When F at the S position (FS) in Be2MgS3 (space group Cc) (on the 4a site, fractional coordinates 0.35, 0.4, 0.09) is calculated with r2SCAN with HSE06 band edges, the unpaired-spin count for q = +1 is 0.00, the unpaired-spin count for q = 0 is 1 and the unpaired-spin count for q = -1 is 0.00. We ran r2SCAN+U on NiTi2O5 (space group Cmcm) and found that its mean net atomic charge of Ni from Bader analysis is 1.38 e, its mean net atomic charge of Ti from Bader analysis is 2.38 e and its mean net atomic charge of O from Bader analysis is -1.23 e. We ran DFT-r2SCAN on Sc2ZrNi9 (space group P63/mmc) and found that its formation energy from the elements is -0.40 eV/atom. We ran DFT-HSE06 on Ag at the Si position (AgSi) in amorphous Hf18.18Si18.18O45.45N18.18 (averaged over sites) (remark: this method failed its lab check in oxides; a learned potential made the glass; the carrier often lies away from the defect) and found that its ε(-1/-2) − Ev is 2.29 eV, its Ec − ε(-1/-2) is 2.10 eV, its ε(-1/-3) − Ev is 2.19 eV and its Ec − ε(-1/-3) is 2.20 eV. When rocksalt CoO (start: r²SCAN) is calculated with G0W0 from r2SCAN, the G₀W₀(r²SCAN) bandgap is 2.16 eV, the G0W0/r2SCAN lowest spin-allowed direct bandgap is 2.68 eV, the splitting between majority- and minority-spin conduction band minima in r²SCAN-based G0W0 is 0.00 eV and the quasiparticle spin splitting of the VB edge in r²SCAN-based G_0W_0 is 0.00 eV. When a Pbca PdSe2(001)/P2_1/m ZrSe3(101) junction is calculated with r2SCAN+rVV10 with HSE06 band edges, the barrier height for holes going from the film to the substrate is 0.50 eV. We ran DFT-r2SCAN on Si6Ta5Ti5 (space group Amm2) and found that its average Bader volume of Ti is 10.1 Å³, its average Bader volume of Ta is 16.7 Å³ and its average Bader volume of Si is 18.6 Å³. When Ca3Ga3PtSi2 (space group P-62m) is calculated with DFT-r2SCAN, the imaginary part of the interband dielectric function at 0.5 eV is 9.9, the imaginary part of the interband dielectric function at 0.75 eV is 7.1, the imaginary part of the interband dielectric function at 1 eV is 16, the imaginary part of the interband dielectric function at 1.25 eV is 23, the imaginary part of the interband dielectric function at 1.5 eV is 30 and the imaginary part of the interband dielectric function at 2 eV is 23. We ran r2SCAN+rVV10 on Ba4CuPd2Zn (space group P-6m2) and found that its Ba 5p orbital occupancy per atom is 6.0, its DOS-weighted average of E − EF over occupied Ba 5p states is -14.19 eV, its Pd 4d orbital occupancy per atom is 9.7, its DOS-weighted average of E − EF over occupied Pd 4d states is -2.91 eV, its Cu 3d orbital occupancy per atom is 9.8 and its DOS-weighted average of E − EF over occupied Cu 3d states is -2.72 eV. We ran r2SCAN+rVV10 on amorphous Ta44Zr33Al23 oxide (remark: a learned potential made the glass) and found that its Cahill-Pohl lower limit to the thermal conductivity at 300 K is 0.95 W m-1 K-1, its κ_min (Cahill-Pohl, high-T limit) is 1.1 W m-1 K-1, its longitudinal sound velocity is 5.02 km s⁻¹ and its vT is 2.67 km s⁻¹. When Mg3MnTe4 (space group P-4m2) is calculated with r2SCAN+rVV10, the theoretical direct band gap is 2.61 eV and the theoretical energy gap including spin-orbit interaction is 2.38 eV. When AsMg2Pd5 (space group Pbam) is calculated with DFT-r2SCAN, the imaginary part of the interband dielectric function at 3 eV is 10 and the imaginary part of the interband dielectric function at 5 eV is 6.1. When Ba3As2O6 (space group P-1) is calculated with DFT-r2SCAN, the bandgap pressure coefficient αP is -18.1 meV/GPa, the theoretical dE_g/d ln V is 0.94 eV, the theoretical volume deformation potential of the minimum direct band gap is 0.83 eV and the incompressibility K is 51.7 GPa. We ran DFT-r2SCAN on HfSn on ZnS(001) and found that its interfacial energy γ is -0.01 J/m^2. We ran DFT-PBEsol on Br4CsOV (space group C2) (remark: doubtful) and found that its static εr is 8.7. We ran DFT-r2SCAN on Al2Fe3Mn (space group Cmmm) and found that its bulk modulus K is 130 GPa. We ran DFT-r2SCAN on CdBeS2 (space group I-42d) (at 600 K) and found that its phonon thermal conductivity (κph) is 3.9 W m-1 K-1, its lattice thermal conductivity κl in the absence of isotopic disorder is 4.0 W m-1 K-1, its κL at 100 nm grain size is 2.1 W m-1 K-1, its phononic thermal diffusivity is 1.9 mm²/s, its constant-volume volumetric heat capacity ρc_v is 2.07 MJ/(m³ K) and its heat-capacity-weighted mean anharmonic linewidth relative to frequency (%) is 2.9. We ran r2SCAN+D3 on FeLa4Sb2Se10 (space group Pbcm) (remark: D3 may have made this false) and found that its theoretical electronic band gap is 0.35 eV. When Ag5Sr (space group P6/mmm) ((11-20) plane strained biaxially by -1.5%) is calculated with DFT-r2SCAN, the electronic DOS in a window of about ±0.2 eV centered on the Fermi energy is 0.397 states/eV per atom, the strain energy is 3.189 meV per atom and the mean in-plane stress (negative in compression) is -1.529 GPa. We ran r2SCAN+rVV10 on SnGeSe2 (space group Pmn21) and found that its effective hole mass for density of states calculations is 0.65 mₑ, its NV (300 K) is 1.3e+19 per cm³ and its E(VB) − E(VB−1) is 0.34 eV. We ran DFT-r2SCAN on BaCuIn3 (space group I4mm) and found that its L* is 78, its a* value is 4, its yellowness (b*) is -1 and its chroma C* is 4. When GdO8V2Y (space group I-4m2) (absolute temperature 600 K) is calculated with DFT-r2SCAN, the cubic force at classical thermal amplitudes (% of harmonic) is 20, the Γ_4ph as a percentage of Γ_total for heat-carrying phonons is 12 and the percentage of lattice thermal conductivity from wave-like tunnelling is 13. When the MgNi (110) surface (space group Pm-3m) is calculated with DFT-r2SCAN, the work function Φ is 4.04 eV. When As2Ni (space group C2/c) is calculated with DFT-r2SCAN, the density ρ is 6.540 g cm⁻³, the mean distance to the closest neighbouring atom is 2.296 Å, the unit cell dimension a is 6.782 Å, the b is 5.919 Å, the c lattice constant is 5.943 Å and the interaxial angle β in the conventional cell is 117.4 degrees. As measured, As2Ni (rammelsbergite, Pnnm) has a density of 7.1 g/cm³ (specific gravity of natural mineral, ±0.1).